First-principles data

PBE gives Nb3B4 (Immm) a bulk elastic modulus of 274 GPa.
r2SCAN+rVV10 predicts that Pb3V2O8 (C2/c) has a pressure coefficient of the mean refractive index of 20.86 10⁻³ per GPa, a maximum stress-optic constant C of 35.5 per TPa, a maximum M_2 (longitudinal acoustic mode) of 48.43 10⁻¹⁵ s³/kg and a maximum Brillouin figure of merit n⁷p²/(ρv) of 769.4 10⁻⁹ m² s/kg.